Computed values

formula & space group & system & functional & result \\
\hline
Ca4SbBr5 & C2/m, No. 12 & - & a photodiode's simulation (drift-diffusion, with HSE06's gap and AMSET on r2SCAN's bands) & photodiode 3 dB bandwidth 1.26 GHz; product of 3 dB bandwidth and QE 1.26 GHz; saturation current density J_sat 59.8 A/cm²; quantum efficiency η at λ = 355 nm 100 % \\
KBO2 & R-3c & wavelength: 193, thickness: 1200, diameter: 40, bias: 3, gap: HSE06, bands: semilocal & a photodiode's simulation (drift-diffusion, with HSE06's gap and AMSET on r2SCAN's bands) & photodiode 3 dB bandwidth 0.31 GHz; quantum efficiency η at λ = 193 nm 12 %; product of 3 dB bandwidth and QE 0.04 GHz; saturation current density J_sat 74.1 A/cm² \\